Calculated properties

crystal, symmetry, functional, result
carobbiite (potassium fluoride), -, PBEsol, unit cell volume 149.7 Å³; number of formula units Z 4; volume per atom 18.71 Å³
magnesium metasilicate (MgSiO3), No. 72, PBEsol, unit cell volume (Z = 8) 563.6 Å³
CaCu4As3, No. 123, r2SCAN, unit cell volume 133.4 Å³; number of formula units Z 1; volume per atom 16.67 Å³
BaAuZn2Pb, I4mm, r2SCAN, unit cell volume (10 atoms) 250.1 Å³; volume per atom 25.01 Å³